Calculated properties

When TiAg3 (Fm-3m) is calculated with PBEsol, the cell volume is 263.6 Å³ and the number of formula units Z is 4.